Simulation summary

MnP-type RhSi
functional: r²SCAN + spin-orbit coupling
remark: The undoped crystal's own electrons and holes change the coefficient by 10 μV/K or more up to 10²¹ per cm³ at 300 K, up to 10²¹ at 600 K and up to 10²¹ at 900 K, and the second set's often at heavier doping and lower temperature too. Those values, of which some even have their sign reversed, hang on the overlap, and on giving electrons and holes the same relaxation time. HSE06 gives these bands no gap
undoped conductivity over relaxation time (a, 300 K): 31 ×10¹⁸ per Ω m s
undoped conductivity over relaxation time (a, 600 K): 32 ×10¹⁸ per Ω m s
undoped conductivity over relaxation time (a, 900 K): 35 ×10¹⁸ per Ω m s
undoped conductivity over relaxation time (b, 300 K): 230 ×10¹⁸ per Ω m s
undoped conductivity over relaxation time (b, 600 K): 230 ×10¹⁸ per Ω m s
undoped conductivity over relaxation time (b, 900 K): 240 ×10¹⁸ per Ω m s